DFT results

GaSb4F13 (I-4, #82) by r²SCAN → conduction-band effective mass parallel to the ab plane 1.5 mₑ, conduction-band effective mass along c 2.3 mₑ
LiScPaSe4 (Imma) by r²SCAN+rVV10 → size of the spin moment per protactinium atom with spin-orbit interaction included 0.87 μ_B
Cu2ZnSnS4 (Pmn21), Cu on Zn's site, in the growth that favours it most by r²SCAN with HSE06 band edges → formation energy with the Fermi level at midgap 0.17 eV
CH6ClN2NaO2 (Pmn2_1, #31) by r²SCAN+rVV10 → calculated band-gap energy 5.51 eV
Sr2CrO5 (C2/m, #12), n-type carriers by r²SCAN with spin–orbit coupling (remark: The undoped crystal's own electrons and holes change the coefficient by 10 μV/K or more up to 10¹⁸ per cm³ at 600 K and up to 10¹⁹ at 900 K, and the second set's often at heavier doping and lower temperature too. Those values, of which some even have their sign reversed, hang on the gap, and on giving electrons and holes the same relaxation time. r2SCAN usually makes a gap too narrow. HSE06 gives these bands a gap of 2.13 eV; The electrons are so heavy that they may hop rather than move in bands, which the calculation assumes) → S (300 K, doping 1e+18 cm⁻³) -799 μV/K, S (300 K, doping 1e+19 cm⁻³) -601 μV/K, S (300 K, doping 1e+20 cm⁻³) -403 μV/K, S (300 K, doping 1e+21 cm⁻³) -207 μV/K
Ta2Pt3S8 (Pbam, #55) by HSE → calculated band-gap energy 1.25 eV
AgCuF3 (P-1, #2) by r²SCAN shifted to the HSE06 gap → refractive index at 589 nm in a direction 47° from the b axis 1.81, RI at 589 nm (vibration direction 48° from a) 1.85, refractive index at 589 nm at 39° to the c axis 1.89
tetragonal YSi2(001) with a tetragonal WB(001) overlayer by r²SCAN+rVV10 → separation work 2.95 J/m^2, minimum atom–atom distance between film and substrate 2.02 angstrom, work function difference (WB minus YSi2) 0.137 eV
Ce2Fe17N3 (R-3m, #166) by r²SCAN → plasma frequency 1.76 eV, Fermi-surface rms average of vF 1.81 ×10⁵ m/s, ρλ 34.3 ×10⁻¹⁶ Ω m², minimum plasma energy ħω_p 1.59 eV, highest plasma frequency ωp in any direction 2.07 eV, ρ0λ along the best axis 29.2 ×10⁻¹⁶ Ω m²
Co3Sn4 (C2/m), (10-1) surface by r²SCAN → work function φ 4.37 eV
InAl3P4 (P-4m2) by HSE → calculated smallest valence-to-conduction band gap at the same k-point 2.284 eV
MgMnCo2C (P4/mmm) by r²SCAN → bare conduction-electron plasma energy Ep 2.67 eV, lowest plasmon excitation energy 16.05 eV, solar-weighted absorptance of an optically thick sample 50 %, T_lum (film thickness 10 nm) 28 %, avg. Im ε_inter for λ from 800 to 2500 nm 23
InGa3O6 (Cm) by r²SCAN → calculated density 5.95 g cm⁻³, energy relative to competing phases 96 meV per atom, atomisation energy per atom 4.69 eV per atom
TlV3S5 (C2/m, #12) by r²SCAN → ρλ product along the least favorable axis 510 ×10⁻¹⁶ Ω m², current spin polarization 100 %
Rb2Rh(CO3)2 (C2/m) by r²SCAN shifted to the HSE06 gap → calculated absorption onset relative to the band gap 0.02 eV, direct-transition absorption onset at α = 10 × 10⁴ cm⁻¹ 2.95 eV, absorption coefficient at 589 nm from direct transitions 0.00 per μm, limiting efficiency of a 0.5-micrometre-thick solar cell based on the direct absorption spectrum 6.0 %
Ca3Al3NbSi2O14 (P321, #150), F_O, crystallographic site 2d, x/a = 1/3, y/b = 2/3, z/c = 0.78 by r²SCAN with HSE06 band edges (remark: further charges may be stable) → trap level Et − Ev (+/0) 4.35 eV, trap depth Ec − Et (+/0) 1.24 eV